DFT results

BiCa2Sr2SbO in I4mm, No. 107 was studied in r2SCAN with spin–orbit coupling (remark: The undoped crystal's own electrons and holes change the coefficient by 10 μV/K or more up to 10¹⁸ per cm³ at 900 K, and the second set's often at heavier doping and lower temperature too. Those values hang on the gap, and on giving electrons and holes the same relaxation time. r2SCAN usually makes a gap too narrow. HSE06 gives these bands a gap of 0.90 eV), where its intrinsic Seebeck coefficient along the a axis at 600 K equals -84 μV K⁻¹, its intrinsic Seebeck coefficient along the a axis at 900 K equals -71 μV K⁻¹, its intrinsic c-axis thermopower at 600 K equals -320 μV K⁻¹ and its intrinsic c-axis thermopower at 900 K equals -144 μV K⁻¹. MoGa4 intermetallic in Im-3m, No. 229 was studied in r²SCAN, where its formation energy per atom equals -0.2 eV atom⁻¹. Tl3Al13S21 (thallium aluminum sulfide) in Cm, No. 8 was studied in HSE, where its formation energy per atom equals -1.2 eV atom⁻¹. A rubidium-on-strontium antisite in Rb2SrThS4 (rubidium strontium thorium sulfide) in P2/m, No. 10 (in the growth regime where the defect forms most readily) was studied in r2SCAN+rVV10 with HSE06 band edges (remark: further charges may be stable), where its formation energy with the Fermi level at midgap equals 0.60 eV.